CdGaAlSe4 (I-4) was studied in r²SCAN+rVV10, where its distance to the next valence band equals 0.00 eV.
Within r2SCAN, CsNO2 (P3121) is found to have a distance to the next valence band of 0.07 eV.
La(OH)2F (P21/m) was studied in r2SCAN, where its distance to the next valence band equals 0.10 eV.
BaRuZnH6 (P312) was studied in r2SCAN, where its distance to the next valence band equals 0.17 eV.
RbPm(SeO4)2 (P-3) was studied in r2SCAN, where its distance to the next valence band equals 0.00 eV.
Within r²SCAN+rVV10, C7H11Cl3O (P-1) is found to have a distance to the next valence band of 0.07 eV.
C6H4Cl3N (P21) was studied in r²SCAN+rVV10, where its distance to the next valence band equals 0.01 eV.
Within r²SCAN+rVV10, RbKSn2Sb2 (P3m1) is found to have a distance to the next valence band of 0.62 eV.
Within r²SCAN+rVV10, Rb6CaBr8 (R-3) is found to have a distance to the next valence band of 0.00 eV.
KY3Ag2Se6 (C2/m) was studied in r²SCAN+rVV10, where its distance to the next valence band equals 0.14 eV.
Within r²SCAN+rVV10, Ra2NBr (R-3m) is found to have a distance to the next valence band of 0.29 eV.
C6H4ClIO (P21/c) was studied in r²SCAN+rVV10, where its distance to the next valence band equals 0.00 eV.
Within r2SCAN, Pr3UO6Cl3 (P63/m) is found to have a distance to the next valence band of 0.28 eV.
Within r²SCAN+rVV10, PbInCl3 (R-3) is found to have a distance to the next valence band of 0.85 eV.
Within r2SCAN, Cs3SrCa2F9 (P-3m1) is found to have a distance to the next valence band of 0.00 eV.
HfNb(PO4)3 (R3c) was studied in r2SCAN, where its distance to the next valence band equals 0.00 eV.